DFT results

At the PBEsol level, Mg5In intermetallic [R32, rhombohedral] shows a unit cell volume (hexagonal axes) of 402.8 Å³ and a number of formula units Z of 3.
At the PET-OMAD-S (machine-learned potential) level, Ge3Si [P-4m2, tetragonal] shows a unit cell volume of 87.85 Å³ and a number of formula units Z of 1.
At the r²SCAN level, AsB2Hf4Te [Pmma, orthorhombic] shows a unit cell volume of 284.5 Å³, a number of atoms in the cell of 16 and a volume per atom of 17.78 Å³.
At the PBEsol level, silver copper tantalum telluride (Ag2CuTaTe4) [P-42m, tetragonal] shows a unit cell volume (Z = 1) of 232.7 Å³.
At the r²SCAN level, BCa2FO3 [R-3c, rhombohedral] shows a unit cell volume (hexagonal axes) of 926.7 Å³, a number of formula units Z of 6 and a volume per atom of 22.06 Å³.
At the PET-OMAD-S (machine-learned potential) level, Al2AsGaP2 [I4mm, tetragonal] shows a unit cell volume of 202.1 Å³, a number of atoms in the cell of 12 and a volume per atom of 16.84 Å³.
According to SCAN+rVV10, AgB4Ba2Ir2Rh [C222, orthorhombic] has a unit cell volume (20 atoms) of 348.1 Å³.
According to MACE-MPA-0 (machine-learned potential), orthorhombic cesium lead tribromide has a unit cell volume (Z = 4) of 816.3 Å³.
According to r²SCAN, Sr6Cu5AgZn6 [P-6] has a unit cell volume of 408.6 Å³ and a number of atoms in the cell of 18.
According to r2SCAN+rVV10, copper indium gallium oxide (Cu2InGaO4) [C2/m, monoclinic] has a unit cell volume of 194.4 Å³ and a number of formula units Z of 2.
At the optB86b-vdW level, PdZn3 intermetallic [P6_3/mmc, hexagonal] shows a unit cell volume of 112.7 Å³ and a number of formula units Z of 2.
According to PBEsol, scandium aluminum nitride (Sc2AlN3) [Imm2, orthorhombic] has a unit cell volume of 155.1 Å³ and a number of formula units Z of 2.
At the HSE06 level, TaTi2WMo2 [P4/mmm] shows a unit cell volume (Z = 1) of 95.74 Å³.
At the r2SCAN+U level, barium calcium vanadium oxide (BaCaV2O7) [P2_1/c, monoclinic] shows a unit cell volume of 715.0 Å³ and a number of formula units Z of 4.
At the PBE+U level, gadolinium iridium rhodium germanide (Gd4Ir6RhGe6) [Im-3m, cubic] shows a unit cell volume (Z = 2) of 609.3 Å³.
According to r2SCAN+rVV10, NaAgSrI4 [Imma] has a unit cell volume of 1087 Å³, a number of atoms in the cell of 28 and a volume per atom of 38.82 Å³.